DFT results

Task: estimate the r2SCAN result for Hf3O3N2 (space group Cmcm).
Answer: molar heat capacity at constant volume at 50 K 25.6 J/(mol K), molar heat capacity at constant volume at 100 K 65.6 J/(mol K), molar heat capacity at constant volume at 200 K 119.2 J/(mol K), molar heat capacity at constant volume at 298 K 150.4 J/(mol K), molar heat capacity at constant volume at 600 K 184.0 J/(mol K) and molar heat capacity at constant volume at 1000 K 193.6 J/(mol K)

Task: estimate the r2SCAN+U result for InWO2 (space group C2/m).
Answer: molar heat capacity at constant volume at 50 K 26.0 J/(mol K), molar heat capacity at constant volume at 100 K 45.2 J/(mol K), molar heat capacity at constant volume at 200 K 71.2 J/(mol K), molar heat capacity at constant volume at 298 K 84.0 J/(mol K), molar heat capacity at constant volume at 600 K 95.2 J/(mol K) and molar heat capacity at constant volume at 1000 K 98.0 J/(mol K)

Task: estimate the r2SCAN+rVV10 result for URbBr6 (space group R-3).
Answer: molar heat capacity at constant volume at 50 K 122.4 J/(mol K), molar heat capacity at constant volume at 100 K 166.4 J/(mol K), molar heat capacity at constant volume at 200 K 189.6 J/(mol K), molar heat capacity at constant volume at 298 K 194.4 J/(mol K), molar heat capacity at constant volume at 600 K 198.4 J/(mol K) and molar heat capacity at constant volume at 1000 K 199.2 J/(mol K)

Q: What does r2SCAN+rVV10 give for AuAgK2Te2 (space group P-6m2)?
A: The molar heat capacity at constant volume at 50 K is 85.8 J/(mol K), the molar heat capacity at constant volume at 100 K is 126.6 J/(mol K), the molar heat capacity at constant volume at 200 K is 143.4 J/(mol K), the molar heat capacity at constant volume at 298 K is 146.4 J/(mol K), the molar heat capacity at constant volume at 600 K is 148.8 J/(mol K) and the molar heat capacity at constant volume at 1000 K is 149.4 J/(mol K).